Within DFT-HSE06, CdZnS2 in R3m is found to have a computed band-gap energy of 2.43 eV.

Within DFT-HSE06, Ag4SiO4 in P42/n is found to have a computed band-gap energy of 1.85 eV.

Within DFT-HSE06, Cu6GaO8 in Fm-3m is found to have a computed band-gap energy of 1.23 eV.

A random solid solution of Pb₀.₇₅₆Ge₀.₂₄₄Se in No. 225 was studied in DFT-HSE06 (remark: The cell didn't keep the structure that is given, since the atoms of one kind of site moved 0.10 Å together, so its values are those of a distorted form), where its computed band-gap energy equals 1.00 eV.

Mg5S2Te3 in I-4m2 (+5.4% shear strain between [110] and [001]) was studied in DFT-HSE06, where its computed band-gap energy equals 3.03 eV.

Within DFT-HSE06, PbMgF₄ in No. 63 (same cell size and shape as BaMgF₄) is found to have a computed band-gap energy of 6.64 eV.

InGa₇Se₅S₃ in No. 156 ((0001) biaxial strain, ε = -3%) was studied in HSE06+D3, where its computed band-gap energy equals 2.35 eV.

Within DFT-HSE06, CaRuSn in No. 129 is found to have a computed band-gap energy of 0.00 eV.

ErPtSn in P-62m was studied in DFT-r2SCAN (remark: 4f levels left out), where its computed band-gap energy equals 0.00 eV.

UGeI₆ in No. 12 was studied in DFT-HSE06, where its computed band-gap energy equals 2.02 eV.

Li₆Zr₂O₇ in No. 15 was studied in DFT-HSE06, where its computed band-gap energy equals 5.71 eV.

In₄Al₃As₄P₃ in No. 160 (under 6 GPa pressure) was studied in DFT (LDA), where its computed band-gap energy equals 0.58 eV.

Ba₂BiSbO₆ in No. 12 was studied in DFT-HSE06, where its computed band-gap energy equals 2.81 eV.

RbVOF3 in Pbam was studied in DFT-HSE06, where its computed band-gap energy equals 4.38 eV.

NaSr₂LaTe₄ in No. 10 was studied in DFT (LDA), where its computed band-gap energy equals 0.84 eV.

Within DFT-HSE06, K₂UOS₃ in No. 71 is found to have a computed band-gap energy of 1.68 eV.